## Au4Pt2Ca (I4/mmm)
DFT-r2SCAN results
unit cell volume (Z = 2): 259.7 Å³
volume per atom: 18.55 Å³

## RuLa (P6_3/mmc)
DFT-PBEsol results
conventional cell volume: 98.39 Å³
number of atoms in the cell: 4

## ZnMg31O32 (Pm-3m)
DFT-r2SCAN results
unit-cell volume (Z = 1): 595.2 Å³

## Hf5In2O13 (P1)
DFT-PBE results
conventional cell volume (Z = 1): 238.4 Å³

## RuPt8 (I4/mmm)
DFT-r2SCAN results
volume of the conventional unit cell: 274.7 Å³
number of formula units Z: 2

## Pt2TbSi (Pnma)
DFT-r2SCAN results
cell volume (16 atoms): 280.0 Å³

## TaMgN2 (P4/mmm)
DFT-PBEsol results
volume of the conventional unit cell: 40.20 Å³
number of atoms in the cell: 4
volume per atom: 10.05 Å³

## SnGeS4 (I-4)
DFT-PBEsol results
cell volume: 305.2 Å³
number of formula units Z: 2
volume per atom: 25.43 Å³